First-principles data

DFT-PBE run on YScN2 [P4/mmm] finished: cell volume (4 atoms) = 52.96 Å³
DFT-PBEsol run on MgAu5P [P4/mmm] finished: cell volume = 121.2 Å³, number of atoms in the cell = 7, volume per atom = 17.32 Å³
DFT-r2SCAN run on Ca3YPd4 [P4/mmm] finished: cell volume (Z = 1) = 172.9 Å³
SG4 run on lithium zinc bromide [P-42m] finished: cell volume = 191.1 Å³, number of formula units Z = 1
AM05 run on BaPdO3 [P63mc] finished: cell volume = 152.1 Å³, number of atoms in the cell = 10
DFT-r2SCAN run on RbSm3Hf4Sb2Te2O24 [P-3] finished: cell volume (36 atoms) = 526.0 Å³
HISS run on Hg4O2TeS [Cm] finished: cell volume = 357.6 Å³, number of atoms in the cell = 16
r²SCAN+rVV10 run on USbSe [P4/nmm] finished: cell volume (Z = 2) = 155.3 Å³